compound & symmetry & case & functional & remark & mean electron effective mass [electron masses] \\
\hline
C3H3O3N3 & C2/c & - & r²SCAN+rVV10 & - & 3.60 \\
NaRb2TlF6 & R-3 & - & PBEsol & - & 0.72 \\
Pb3GeSe4 & R-3m & - & r2SCAN & doubtful & 0.15 \\
InSbS2 & R3m & +1.5% biaxial strain in the (0001) plane, other dimensions held & LDA & doubtful & 0.28 \\
BaSrSnO4 & Cmcm & - & r2SCAN & - & 0.39 \\
C2H6Te2 & P2_12_12_1 & - & rVV10 & - & 1.00 \\
C4H4Mn3O10P2 & P-1 & - & r²SCAN+U+rVV10 & - & 4.60 \\
AgCuAl2S4 & I-42m & +1.5% biaxial strain parallel to (001) & MS1 & - & 0.25 \\